* Ir2Si3 (space group P-4c2, no. 116): DFT-PBEsol unit cell volume 286.6 Å³, number of atoms in the cell 20, volume per atom 14.33 Å³
* MnSn2 (manganese distannide) (space group I4/mcm, no. 140): DFT-PBEsol volume of the unit cell (12 atoms) 224.3 Å³
* CsIF6 (space group R-3m): DFT-PBEsol conventional cell volume (hexagonal axes, 24 atoms) 488.7 Å³
* Ge7S2SeTe4 (space group R3m, no. 160): DFT-PBEsol unit cell volume (hexagonal axes) 985.3 Å³, number of atoms in the cell 42
* GeO4Zn3 (space group P4/mmm, no. 123): DFT-PBEsol volume of the unit cell 84.96 Å³, number of formula units Z 1
* SrAuSn2 (space group Cmcm): DFT-PBEsol volume of the conventional unit cell 431.2 Å³, number of atoms in the cell 16
* La4O4Pb3Sn (space group I4mm, no. 107): HISS conventional cell volume (24 atoms) 572.8 Å³
* Ca2NbO4 (space group I4/mmm, no. 139): DFT-PBEsol unit-cell volume 186.1 Å³, number of formula units Z 2